When Al4Pt4Y [No. 194] is calculated with DFT (PBEsol), the volume of the conventional unit cell (Z = 2) is 305.5 Å³.